Fe2Pt3Ni3 in No. 99 / PBEsol (remark: another spin order may be lower) / total magnetic moment per formula unit 9.16 μB
Ba2Cu4Th3S10 in No. 42 / r2SCAN / magnetic moment per formula unit 0.00 μB
rock-salt vanadium monoxide in No. 225 / BEEF-vdW (remark: in its own antiferromagnetic order) / net magnetic moment 0.00 μB/formula unit
LaNi2Rh2Sn in No. 65 / r2SCAN / magnetic moment 0.00 μB per formula unit
PdMnSi in No. 189 / PBEsol (remark: other calculations of this phase find no net moment) / magnetic moment 2.58 μB per formula unit
CaRuSi in No. 129 / r2SCAN / total spin moment 0.00 μB per formula unit
CsVSb in No. 129 / LDA / net moment 0.00 μB/formula unit
Mg3NiO4 in No. 221 / PBEsol (remark: not the ground state; doubtful) / net moment 0.43 μB/formula unit
InNb3O9 in Cc / r²SCAN+rVV10 / total magnetic moment 0.00 μB per formula unit
SnCl2 in I-4 / r²SCAN+rVV10 / net moment per formula unit 0.00 μB
NaBa2O in No. 67 / r2SCAN / magnetic moment per formula unit 0.00 μB
La3YTi2O10 in No. 6 / r2SCAN / net moment per formula unit 0.00 μB
Sc5SiTe4 in I4/m / r2SCAN / total magnetic moment 0.72 μB per formula unit
AlCo3 in No. 221 / PBEsol / net magnetic moment 3.86 μB per formula unit
CaMg8Cu4 in No. 139 / r2SCAN / net magnetic moment per f.u. 0.00 μ_B
V2CrTe6 in No. 12 / rev-vdW-DF2 (remark: doubtful) / total magnetic moment 1.06 μB per formula unit
GeSeF2 in No. 33 / HSE06 / net moment 0.00 μB/formula unit
CeLuK2F8 in No. 123 / r2SCAN (remark: another spin order may be lower) / net magnetic moment 1.00 μB per formula unit
Cs2PbO3 in No. 63 / r2SCAN / magnetic moment per formula unit 0.00 μB
SrNi2Ta2O9 in No. 36 / r2SCAN (remark: another spin order may be lower) / net moment 2.93 μB/formula unit
Mn3CoB4 in Pm / PBE / net magnetic moment 5.53 μB per formula unit
zinc metagermanate ilmenite / rev-vdW-DF2 / total magnetic moment 0.00 μB per formula unit
CeAl2Ge2 in P-3m1 / LDA (remark: other calculations of this phase find no net moment) / net magnetic moment 0.79 μB per formula unit
Si2H2S3 in P-421c / r²SCAN+D4 / total spin moment 0.00 μB/formula unit
Ba3NiGe5O14 in No. 150 / r2SCAN (remark: another spin order may be lower) / net moment 2.00 μB/formula unit
FePt2Ni in No. 123 / LDA / magnetic moment 4.11 μB per formula unit
Mg8TiBe8Sn15P32 in No. 81 / r²SCANh / net magnetic moment 0.00 μB per formula unit
PrHoTe2 in R3m / r²SCAN+rVV10 (remark: 4f moments left out) / magnetic moment per formula unit 0.00 μB
ReCo2B4 in No. 71 / r2SCAN (remark: the magnetic order is undecided) / total magnetic moment 1.01 μB per formula unit
Mn7C in No. 2 / r2SCAN / magnetic moment 0.00 μB per formula unit
YIr2P2 in P-3m1 / r2SCAN / magnetic moment 0.00 μB/formula unit
skutterudite CeRu4P12 / r2SCAN / magnetic moment per formula unit 0.00 μB